Compound & Symmetry & Theory & Result \\
\hline
NbPtGe & P63mc & DFT-PBEsol & volume of the conventional unit cell 95.29 Å³; number of formula units Z 2; volume per atom 15.88 Å³ \\
Pb$_{3}$Sn$_{3}$SSe$_{5}$ & P3m1 & DFT-r2SCAN & cell volume V (12 atoms) 336.6 Å³ \\
Sr$_{2}$SiO$_{4}$ & I4/mmm & revTPSS & unit cell volume 169.9 Å³; number of formula units Z 2; volume per atom 12.14 Å³ \\
PbHfSe$_{3}$ & Amm2 & PET-MAD-S 1.6 (machine-learned potential) & volume of the unit cell 289.9 Å³; number of atoms in the cell 10 \\
Sr$_{2}$Mn$_{2}$O$_{5}$ & Pbam & DFT-r2SCAN & cell volume V (Z = 2) 224.3 Å³ \\
KBaFeWO5F & Imm2 & r2SCAN+U & unit cell volume 270.2 Å³; number of formula units Z 2; volume per atom 13.51 Å³ \\
Ge$_{6}$SSe$_{5}$ & C2/m & DFT-PBE & unit cell volume 534.5 Å³; number of formula units Z 2 \\
ZrPtSSe$_{3}$ & P3m1 & PBE+D3(BJ) & unit-cell volume (6 atoms) 131.0 Å³ \\